crystal, symmetry, theory, magnitude of the Pu spin magnetic moment with spin-orbit coupling [μ_B], total spin mag. moment incl. SO coupling [μB per formula unit]
K2BaPuBr8, P2/m, r²SCAN+U, 3.85, 3.88